DFT (r2SCAN) gives Y3Ru in Pnma a maximum zone-center phonon frequency without the nonanalytic correction of 195 cm^-1, a lowest optic-mode frequency ω_opt,min of 32 cm^-1 and a frequency ω for in-phase motion of yttrium and its periodic copies of 125.2 cm^-1. DFT (r2SCAN) gives Sc3NbP2 in Pmc21 a maximum zone-center phonon frequency without the nonanalytic correction of 379 cm^-1, a lowest optic-mode frequency ω_opt,min of 109 cm^-1 and an RMS phonon frequency of 237 cm^-1. DFT (r2SCAN) predicts that Lu6WO12 in R-3 has a maximum zone-center phonon frequency without the nonanalytic correction of 806 cm^-1, a Raman shift of the strongest line from 120 to 400 cm⁻¹ of 372 cm^-1, a differential Raman cross-section per unit volume of the most intense peak between 120 and 400 cm⁻¹ of 60.5 10⁻⁹ per cm and steradian, an integrated intensity of the strongest Raman peak between 120 and 400 cm⁻¹ relative to the whole spectrum of 7 % and a total Raman scattering efficiency in the 120–400 cm⁻¹ range (excluding LO modes) of 198.3 10⁻⁹ per cm and steradian.